Compound & Space group & Theory & Result \\
\hline
Cs2SnGeBrCl5 & Pmmm & PBE+D3 & unit cell volume (10 atoms) 333.5 Å³; volume per atom 33.35 Å³ \\
Mo$_{2}$IrNi & Pmmm, No. 47 & optPBE-vdW & unit cell volume (Z = 1) 57.24 Å³; volume per atom 14.31 Å³ \\
Ta2NbN3 & P-62c & r²SCAN+SOC & cell volume 136.7 Å³; number of atoms in the cell 12 \\
SnGeSeS$_{3}$ & P1, No. 1 & PET-OMat-S (machine-learned potential) & unit cell volume 175.2 Å³; number of formula units Z 1; volume per atom 29.20 Å³ \\
HfZr$_{3}$Sn$_{2}$ & P$\bar{4}$m2, No. 115 & r2SCAN meta-GGA & volume of the unit cell 137.3 Å³; number of formula units Z 1 \\
GaAlBAs$_{3}$ & Imm2, No. 44 & MACE-MPA-0 (machine-learned potential) & unit cell volume 242.3 Å³; number of formula units Z 2 \\
FePtNi$_{2}$ & Pmmm, No. 47 & EAM (force field) & conventional cell volume (4 atoms) 46.14 Å³ \\
W5Nb3 & Pm & DFT (PBEsol) & unit cell volume (Z = 1) 132.8 Å³ \\
Mn2NSe & Cmcm & r2SCAN meta-GGA & unit-cell volume 265.1 Å³; number of formula units Z 4 \\
ZrSi2N4 & R-3 & r2SCAN meta-GGA & unit cell volume (hexagonal axes) 1520 Å³; number of atoms in the cell 126 \\
cubic perovskite barium tin oxide & - & PET-OMAD-S+D3(BJ) (machine-learned potential) & unit cell volume 68.86 Å³; number of formula units Z 1 \\
Li$_{2}$Ni$_{3}$SbO$_{8}$ & R$\bar{3}$m, No. 166 & DFT (PBEsol) & unit-cell volume (hexagonal axes) 423.0 Å³; number of atoms in the cell 42 \\
Ta$_{4}$WCr & P4/mmm, No. 123 & r2SCAN meta-GGA & cell volume V 99.35 Å³; number of formula units Z 1; volume per atom 16.56 Å³ \\
Sc$_{2}$CO & I4$_{1}$/amd, No. 141 & r2SCAN meta-GGA & unit cell volume (16 atoms) 190.2 Å³; volume per atom 11.89 Å³ \\
GeSiCSn & P3m1, No. 156 & DFT (PBE) & unit-cell volume (4 atoms) 77.56 Å³; volume per atom 19.39 Å³ \\
LaAgMo2O8 & I-4 & MACE-MPA-0 (machine-learned potential) & cell volume V 349.8 Å³; number of formula units Z 2; volume per atom 14.58 Å³ \\
Ag$_{3}$SeO$_{3}$F$_{3}$ & R3, No. 146 & SevenNet-0 (machine-learned potential) & unit cell volume (hexagonal axes) 449.0 Å³; number of formula units Z 3 \\
BeNi2F6 & P42/mnm & r2SCAN meta-GGA & volume of the conventional unit cell (Z = 2) 175.1 Å³ \\
NaCl-type neptunium monotelluride & - & r2SCAN meta-GGA & unit-cell volume (8 atoms) 246.7 Å³ \\
yttrium arsenate (YAsO$_{4}$) & P2$_{1}$/c, No. 14 & DFT (PBEsol) & conventional cell volume 131.9 Å³; number of formula units Z 2; volume per atom 10.99 Å³ \\
Sc5Pd2Ga5 & Immm & r2SCAN meta-GGA & unit-cell volume (Z = 2) 440.2 Å³; volume per atom 18.34 Å³ \\
Pb3HfTi2S9 & Cmmm & SevenNet-l3i5 (machine-learned potential) & cell volume 694.8 Å³; number of formula units Z 2; volume per atom 23.16 Å³ \\
BeCa$_{2}$O$_{3}$ & Imm2, No. 44 & r2SCAN meta-GGA & unit cell volume 138.1 Å³; number of formula units Z 2 \\
FeCo$_{6}$Cu & Fm$\bar{3}$m, No. 225 & r2SCAN meta-GGA & volume of the conventional unit cell (32 atoms) 353.6 Å³; volume per atom 11.05 Å³ \\
Mg$_{3}$GaAlO$_{6}$ & R3m, No. 160 & r2SCAN meta-GGA & unit-cell volume (hexagonal axes, Z = 3) 356.0 Å³ \\
W5Ta4 & C2/m & r2SCAN meta-GGA & unit cell volume 300.6 Å³; number of atoms in the cell 18 \\
Hg$_{3}$ZrF$_{6}$ & R$\bar{3}$, No. 148 & rev-vdW-DF2 & volume of the conventional unit cell (hexagonal axes, Z = 3) 551.1 Å³ \\
diantimony trioxide (Sb$_{2}$O$_{3}$) & C2/m, No. 12 & r²SCAN+rVV10 & volume of the conventional unit cell 364.4 Å³; number of atoms in the cell 20 \\
Si$_{5}$GeN$_{8}$ & Pm, No. 6 & PET-MAD-S 1.6 (machine-learned potential) & volume of the conventional unit cell 149.7 Å³; number of formula units Z 1; volume per atom 10.70 Å³ \\
Mg$_{4}$Ni$_{3}$ & C2/m, No. 12 & MACE-MPA-0 (machine-learned potential) & unit cell volume 228.8 Å³; number of formula units Z 2 \\
Si$_{2}$CGe & Cmm2, No. 35 & MACE-MPA-0 (machine-learned potential) & cell volume 490.1 Å³; number of atoms in the cell 32 \\
CdHg2S3 & Cc & SevenNet-0 (machine-learned potential) & volume of the unit cell 645.4 Å³; number of formula units Z 4 \\